compound	space group	functional	cell volume V [Å³]	number of atoms in the cell
AgIn5S8	F-43m	r2SCAN+rVV10	1273	56